First-principles data

We ran DFT-r2SCAN on λ-tantalum(V) oxide and found that its unit cell volume is 172.3 Å³, its number of formula units Z is 2 and its volume per atom is 12.31 Å³.

When trigonal Sr3HgSb2O9 (P-3m1) is calculated with DFT-HSE06, the unit cell volume (15 atoms) is 211.5 Å³ and the volume per atom is 14.10 Å³.

We ran r2SCAN+rVV10 on tetragonal Ba2SrBN3 (P4mm) and found that its unit cell volume is 138.4 Å³ and its number of formula units Z is 1.

When rhombohedral La2NP (R-3m) is calculated with DFT-PBE, the unit cell volume (hexagonal axes) is 274.0 Å³ and the number of atoms in the cell is 12.

When δ-germanium(IV) sulfide is calculated with r2SCAN+rVV10, the unit cell volume (96 atoms) is 2298 Å³ and the volume per atom is 23.94 Å³.

We ran DFT-PBEsol on rhombohedral NaNCO (R3m) and found that its unit cell volume (hexagonal axes, Z = 3) is 170.2 Å³.

When monoclinic LiAlGe2Se4 (P21/c) is calculated with r2SCAN+D4, the unit cell volume (Z = 4) is 756.2 Å³ and the volume per atom is 23.63 Å³.

We ran DFT-PBEsol on Sr2NiScPO3 (P4/nmm) and found that its unit cell volume is 242.4 Å³ and its number of atoms in the cell is 16.

We ran DFT-PBEsol on monoclinic Y6As5Bi (C2/m) and found that its unit cell volume (Z = 2) is 595.3 Å³ and its volume per atom is 24.81 Å³.

We ran DFT-PBEsol on hexagonal ScRh3B2 (P6/mmm) and found that its unit cell volume is 74.22 Å³, its number of atoms in the cell is 6 and its volume per atom is 12.37 Å³.

We ran MS0 on tetragonal Na2HI (P4/mmm) and found that its unit cell volume (4 atoms) is 109.1 Å³ and its volume per atom is 27.27 Å³.

We ran r2SCAN+rVV10 on cubic NbCu7 (Fm-3m) and found that its unit cell volume is 399.3 Å³, its number of formula units Z is 4 and its volume per atom is 12.48 Å³.